[r2SCAN] Y6GaP2Se3 in C2/m, No. 12: nearest neighbours (Y–P) = 2.79 Å, nearest neighbours (Y–Ga) = 2.83 Å, nearest neighbours (Y–Se) = 2.91 Å
[r²SCAN+rVV10] Ba5Sb2AsO in Cmc21, No. 36: mean electron mass = 2.40 m_e
[r2SCAN] Hf3ZrO8 (10-2) in P-1, No. 2, top layer 4 O, then 2 O: surface energy = 1.59 J/m2
[r²SCAN with HSE06 band edges] Pb2B2O5 in P1, No. 1, substitutional carbon on the oxygen site (C_O), 1a site at x = 0.9, y = 0.43, z = 0.41, growth conditions giving the lowest defect formation energy (remark: further charges may be stable): formation energy with Fermi level at valence band top (charge +4) = -3.80 eV, formation energy with Fermi level at valence band top (charge +3) = -2.20 eV, formation energy with Fermi level at valence band top (charge +1) = 2.00 eV, formation energy with Fermi level at valence band top (charge 0) = 4.26 eV, formation energy with Fermi level at valence band top (charge -1) = 6.81 eV